DFT results

Compound; Space group; Theory; Result
NiMn2F6; R3; r²SCAN+U; "volume of the unit cell (hexagonal axes) 358.3 Å³; number of atoms in the cell 27"
HfTa4C3N; Cm; DFT-PBEsol; "unit cell volume 218.0 Å³; number of formula units Z 2"
PbGa8Ti7O28; P1; DFT-HSE06; unit cell volume (44 atoms) 554.8 Å³
YNi4Ga8; I4/mmm; DFT-PBE; unit cell volume (Z = 2) 381.4 Å³